First-principles data

| crystal | space group | system | theory | remark | result |
|---|---|---|---|---|---|
| ordered MoSe0.5S1.5 | No. 156 | sulfur antisite on the molybdenum site, 1a position with (x, y, z) = (0, 0, 0) | r²SCAN+rVV10 with HSE06 band edges | further charges may be stable | number of unpaired electrons in the 0 charge state 0.00; number of unpaired electrons in the -1 charge state 1 |
| diamond-cubic germanium | - | cobalt at a substitutional site | r²SCAN with HSE06 band edges | further charges may be stable | number of unpaired electrons in the 0 charge state 1; number of unpaired electrons in the -1 charge state 2 |
| beta-lead(II) oxide | No. 57 | lead-site thallium | r²SCAN+rVV10 with HSE06 band edges | - | number of unpaired electrons in the +1 charge state 0.00; number of unpaired electrons in the 0 charge state 1; number of unpaired electrons in the -1 charge state 0.00 |
| ordered Mg0.5Cd0.5Se | No. 115 | cadmium-site europium | r²SCAN+rVV10 with HSE06 band edges | - | number of unpaired electrons in the +1 charge state 6; number of unpaired electrons in the 0 charge state 7 |
| CaZnSi2O6 clinopyroxene | - | zinc monovacancy | r²SCAN with HSE06 band edges | further charges may be stable | number of unpaired electrons in the +2 charge state 0.00; number of unpaired electrons in the -1 charge state 1; number of unpaired electrons in the -2 charge state 0.00 |
| NaZnPO4 | P21/c | Zn on Na's site | r²SCAN with HSE06 band edges | - | number of unpaired electrons in the +1 charge state 0.00; number of unpaired electrons in the 0 charge state 1; number of unpaired electrons in the -1 charge state 0.00 |
| AgBiP2S6 | No. 2 | bismuth monovacancy | r²SCAN+rVV10 with HSE06 band edges | further charges may be stable | number of unpaired electrons in the +1 charge state 0.00; number of unpaired electrons in the -1 charge state 0.00; number of unpaired electrons in the -2 charge state 1; number of unpaired electrons in the -3 charge state 0.00 |
| triclinic CaGe2O5 | - | oxygen monovacancy, 2i site at (0.07, 0.93, 0.25) | r²SCAN with HSE06 band edges | further charges may be stable | number of unpaired electrons in the +2 charge state 0.00; number of unpaired electrons in the 0 charge state 0.00; number of unpaired electrons in the -1 charge state 1; number of unpaired electrons in the -2 charge state 0.00 |